VOF2 (space group Pmma)
functional: r2SCAN+U+rVV10
magnetic moment: 0.00 μB per atom